Simulation summary

PBEsol run on TiCrH (Amm2) finished: volume of the unit cell = 58.43 Å³, number of formula units Z = 2, volume per atom = 9.739 Å³
PET-OMat-S (machine-learned potential) run on Ni2ZnO4 (I41/a) finished: volume of the unit cell (Z = 4) = 286.0 Å³
r2SCAN run on barium yttrium oxide (Ba3Y2O6) (Pbam) finished: volume of the unit cell (Z = 4) = 787.6 Å³, volume per atom = 17.90 Å³
SCAN run on CSi13 (R3) finished: volume of the unit cell (hexagonal axes, Z = 3) = 765.1 Å³
LAK run on CsCl-type GaRh finished: volume of the unit cell (Z = 1) = 28.24 Å³
HSE06 run on AlCuTeSe (Cc) finished: volume of the unit cell = 394.7 Å³, number of atoms in the cell = 16, volume per atom = 24.67 Å³
r2SCAN+rVV10 run on La4Sb2PS (P2/m) finished: volume of the unit cell = 243.6 Å³, number of atoms in the cell = 8
r2SCAN+D3(BJ)-ATM run on C5H4N2O2 (P21/m) finished: volume of the unit cell (Z = 2) = 250.0 Å³, volume per atom = 9.614 Å³
PBE run on L12 Ni3Pt (Pm-3m) finished: volume of the unit cell = 48.84 Å³, number of atoms in the cell = 4, volume per atom = 12.21 Å³
PBE run on molybdenum boride (MoB) (P-6m2) finished: volume of the unit cell = 22.84 Å³, number of atoms in the cell = 2, volume per atom = 11.42 Å³
PET-MAD-S 1.6 (machine-learned potential) run on ordered Sc0.6Al0.1In0.3N (Pm) finished: volume of the unit cell (20 atoms) = 227.3 Å³, volume per atom = 11.37 Å³
SG4 run on thallium iridium telluride (TlIrTe2) (P-3m1) finished: volume of the unit cell (4 atoms) = 106.2 Å³
WC run on zinc antimonide (ZnSb2) (P-3m1) finished: volume of the unit cell (3 atoms) = 72.18 Å³
MACE-MPA-0 (machine-learned potential) run on Cr2GeN (P63/mmc) finished: volume of the unit cell (8 atoms) = 86.08 Å³
r2SCAN run on Ta-Ru compound Ta3Ru (Fm-3m) finished: volume of the unit cell (16 atoms) = 266.8 Å³
HSE06 run on scheelite ReKO4 finished: volume of the unit cell (24 atoms) = 427.4 Å³